{"formula": "Ba2Sr2Zn", "sg": "I4/mmm", "case": "(001) surface, 13.4 Å thick layer", "xc": "PBEsol", "surface energy σ [J/m^2]": 0.40}